Computed values

[r2SCAN+rVV10] Cs2TlSn2Br7 (I4/mmm): energy separation ΔE to the next valence band = 0.26 eV
[r2SCAN+rVV10] Cd3PI2Br (Pm): energy separation ΔE to the next valence band = 0.02 eV
[r2SCAN+rVV10] CsUO3Br (P2_1/m): energy separation ΔE to the next valence band = 0.18 eV
[r2SCAN+rVV10] Li2ZnGeBr6 (P1): energy separation ΔE to the next valence band = 0.71 eV
[r2SCAN+rVV10] Ca3DyBi3 (Cc): energy separation ΔE to the next valence band = 0.00 eV
[DFT-r2SCAN] K2Zn3SiAs4 (C222): energy separation ΔE to the next valence band = 0.01 eV
[r2SCAN+rVV10] C4H14N2O7S2Zn (P-1): energy separation ΔE to the next valence band = 0.00 eV
[DFT-r2SCAN] CaLuIO6 (P-31c): energy separation ΔE to the next valence band = 0.00 eV
[DFT-r2SCAN] Pa(SO4)2Cl (P-3m1): energy separation ΔE to the next valence band = 0.19 eV
[DFT-r2SCAN] KNaCeF6 (P-3): energy separation ΔE to the next valence band = 0.00 eV
[DFT-r2SCAN] orthorhombic barium lead oxide: energy separation ΔE to the next valence band = 0.01 eV
[r2SCAN+rVV10] RbTlI2 (P4/mmm): energy separation ΔE to the next valence band = 0.01 eV
[r2SCAN+rVV10] Rb3HoAc2Te6 (C2/m): energy separation ΔE to the next valence band = 0.00 eV
[r2SCAN+rVV10] GaC4N2H4I3 (P-1): energy separation ΔE to the next valence band = 0.01 eV
[r2SCAN+rVV10] Tl3MgIn3Br8 (R-3m): energy separation ΔE to the next valence band = 0.00 eV
[r2SCAN+rVV10] TlSn2Br5 (I4/mcm): energy separation ΔE to the next valence band = 0.03 eV
[DFT-r2SCAN] Rb2Ga2O(BO3)2 (P2_1/c): energy separation ΔE to the next valence band = 0.00 eV
[r2SCAN+rVV10] Sr3Ce2HfP6 (C2/m): energy separation ΔE to the next valence band = 0.00 eV
[DFT-r2SCAN] Zn2TeF8 (C2/m): energy separation ΔE to the next valence band = 1.46 eV
[DFT-r2SCAN] TlCdHfF7 (Cmcm): energy separation ΔE to the next valence band = 0.00 eV
[DFT-r2SCAN] Ca2MgSe3 (Immm): energy separation ΔE to the next valence band = 0.00 eV
[r2SCAN+rVV10] C4H12Si (Pnma): energy separation ΔE to the next valence band = 0.00 eV
[DFT-r2SCAN] hexagonal elpasolite Cs2NaGaF6: energy separation ΔE to the next valence band = 0.01 eV
[r2SCAN+rVV10] SrZnCl4 (I41/a): energy separation ΔE to the next valence band = 0.00 eV